Ag2Mn2Fe(PO4)3 (C2, monoclinic) by r2SCAN+U => unit cell volume 919.2 Å³, number of formula units Z 4
AgYZn4 (P6/mmm) by HISS => unit cell volume 107.7 Å³, number of atoms in the cell 6
UCo4Pb (F-43m) by DFT-LDA => unit-cell volume 322.4 Å³, number of formula units Z 4, volume per atom 13.43 Å³
NiPt5Sb (P4/mmm, tetragonal) by r²SCAN => volume of the conventional unit cell (7 atoms) 115.6 Å³
BaV2O6·H2O (P2_12_12_1, orthorhombic) by PBE+D3 => unit cell volume (48 atoms) 656.2 Å³
GeSi2O6 (Pnma, orthorhombic) by r²SCAN => unit cell volume (Z = 4) 306.4 Å³
La3Ni7Cu2 (C2/m) by r2SCAN+rVV10 => conventional cell volume 362.3 Å³, number of atoms in the cell 24
ordered Zn0.5Cd0.5O (P4/mmm, tetragonal) by r²SCAN => unit-cell volume (4 atoms) 46.27 Å³
WMo2Br12 (P-31m) by r2SCAN+U+rVV10 => cell volume (15 atoms) 439.3 Å³
Ca8Ta16O31 (Pm, monoclinic) by r²SCAN => unit-cell volume 697.9 Å³, number of formula units Z 1
Hf3TaPb2B6 (P3m1) by r²SCAN => unit-cell volume (Z = 1) 167.8 Å³
TiMoN2 (P6_3/mmc, hexagonal) by PET-OMat-S (machine-learned potential) => volume of the conventional unit cell (8 atoms) 78.81 Å³, volume per atom 9.851 Å³
Ga3Al2Sb5 (I-4m2) by GGA-PBE => unit cell volume (20 atoms) 602.8 Å³, volume per atom 30.14 Å³
CaCu8As4 (I4/m, tetragonal) by r²SCAN => cell volume 404.3 Å³, number of formula units Z 2, volume per atom 15.55 Å³
HfZr2GeO8 (I-42m, tetragonal) by r²SCAN => volume of the unit cell (Z = 2) 262.3 Å³, volume per atom 10.93 Å³
Sc4CuAg3 (Im-3m) by GGA-PBEsol => volume of the unit cell (16 atoms) 299.8 Å³
Rb2Zn2Si8O19 (C2, monoclinic) by r²SCAN => unit cell volume 852.5 Å³, number of atoms in the cell 62
Fe12VO4(PO4)7 (P1, triclinic) by r2SCAN+U => unit cell volume (Z = 1) 612.0 Å³, volume per atom 11.77 Å³
GaB2Sb3 (Imm2) by PET-MAD-S 1.6 (machine-learned potential) => cell volume V 253.7 Å³, number of atoms in the cell 12
Ba4SSe3 (P4/mmm, tetragonal) by PET-OMat-S (machine-learned potential) => volume of the conventional unit cell 291.7 Å³, number of formula units Z 1
PdAgZn2 (Fm-3m, cubic) by WC => unit-cell volume 231.7 Å³, number of formula units Z 4
RuNi3Si8 (Cmmm, orthorhombic) by GGA-PBEsol => conventional cell volume 322.8 Å³, number of atoms in the cell 24
PbGd4Se3 (R-3m, rhombohedral) by r2SCAN+rVV10 => unit cell volume (hexagonal axes, Z = 3) 627.6 Å³
Na2OsRuF12 (C2, monoclinic) by GGA-PBEsol => unit cell volume (32 atoms) 468.2 Å³